First-principles data

orthorhombic Al₂CrMnV₄ in Pmmm, m/n superlattice, m = 2, n = 2 by PET-OMat-S (machine-learned potential) -> bulk modulus 144 GPa
B2 SrO by r2SCAN -> bulk modulus 102 GPa [observed: SrO (rock salt, Fm-3m): bulk modulus = 86.16 GPa (single crystal, 298 K, isothermal, ultrasonic pulse)]